Computed values

Task: estimate the rVV10 result for HfSe4Sn2Te4Zr (C2/m, #12).
Answer: unit-cell volume 699.6 Å³ and number of atoms in the cell 24

Task: estimate the PET-OMat-S (machine-learned potential) result for MoP2 (C2/m, #12).
Answer: unit-cell volume (12 atoms) 176.6 Å³

Q: What does PET-MAD-S 1.6 (machine-learned potential) give for Y2Al3As2 (C2/m)?
A: The unit-cell volume is 284.7 Å³, the number of formula units Z is 2 and the volume per atom is 20.33 Å³.

Q: What does rVV10 give for Ge4S5Se3 (Pm, #6)?
A: The unit-cell volume is 260.0 Å³ and the number of formula units Z is 1.

Q: What does DFT-LDA give for GaGeSbSe (P3m1, #156) (remark: doubtful: it relaxed to a cell whose proportions differ from the given one's by over 8%)?
A: The unit-cell volume (Z = 1) is 102.7 Å³ and the volume per atom is 25.67 Å³.

Task: estimate the DFT-LDA result for ordered MnIn0.5Ga0.5 (P4/mmm, #123).
Answer: unit-cell volume (4 atoms) 55.74 Å³

Q: What does r2SCAN meta-GGA give for half-Heusler BiNiY (F-43m, #216)?
A: The unit-cell volume is 269.1 Å³ and the number of formula units Z is 4.

Task: estimate the r2SCAN meta-GGA result for Al2LaSi2 (P-3m1, #164).
Answer: unit-cell volume 108.8 Å³ and number of atoms in the cell 5

Q: What does PET-OMAD-S (machine-learned potential) give for AsLi3Te4 (I-42m, #121)?
A: The unit-cell volume is 472.8 Å³, the number of formula units Z is 2 and the volume per atom is 29.55 Å³.

Task: estimate the GGA-PBEsol result for SnSi5C6 (Pm).
Answer: unit-cell volume 134.0 Å³, number of atoms in the cell 12 and volume per atom 11.17 Å³

Task: estimate the r2SCAN meta-GGA result for InAlBP3 (Pmn21).
Answer: unit-cell volume 224.0 Å³ and number of formula units Z 2

Q: What does GGA-PBEsol give for GaNbNi6 (P-6m2, #187)?
A: The unit-cell volume (8 atoms) is 91.61 Å³.

Q: What does r2SCAN meta-GGA give for Zn3Zr2 (Cmcm, #63)?
A: The unit-cell volume is 355.6 Å³ and the number of atoms in the cell is 20.

Task: estimate the GGA-PBE result for Ni8Ta9Ti13 (R3m, #160).
Answer: unit-cell volume (hexagonal axes) 1441 Å³ and number of formula units Z 3

Q: What does r²SCAN+rVV10 give for Sc3CNHCl (P2/m, #10)?
A: The unit-cell volume (28 atoms) is 373.2 Å³.

Task: estimate the r2SCAN meta-GGA result for AgF6Fr2Rb (Fm-3m, #225).
Answer: unit-cell volume 850.4 Å³ and number of formula units Z 4

Q: What does r2SCAN meta-GGA give for Ca5MgTeS5 (Cm)?
A: The unit-cell volume is 570.4 Å³ and the number of atoms in the cell is 24.

Task: estimate the r2SCAN meta-GGA result for C14 CeOs2 (P63/mmc).
Answer: unit-cell volume (Z = 4) 218.6 Å³ and volume per atom 18.22 Å³

Task: estimate the SG4 result for CHfLa (Pmmn, #59).
Answer: unit-cell volume 125.7 Å³, number of atoms in the cell 6 and volume per atom 20.96 Å³

Task: estimate the PBEsol+D3 result for MgZn3O4 (P3m1).
Answer: unit-cell volume 93.50 Å³ and number of formula units Z 1

Task: estimate the r2SCAN meta-GGA result for AgAs4Ba3Li3Sr (Cm, #8).
Answer: unit-cell volume 639.1 Å³ and number of atoms in the cell 24

Task: estimate the SevenNet-0 (machine-learned potential) result for MgNiTb (Cmcm, #63).
Answer: unit-cell volume 251.9 Å³ and number of formula units Z 4

Q: What does r2SCAN meta-GGA give for O4Pr2SiTe (Pbcm, #57)?
A: The unit-cell volume (Z = 4) is 525.1 Å³.

Task: estimate the r²SCAN+rVV10 result for Br4Fr3Ra2Sb (P-3m1, #164).
Answer: unit-cell volume 480.1 Å³, number of atoms in the cell 10 and volume per atom 48.01 Å³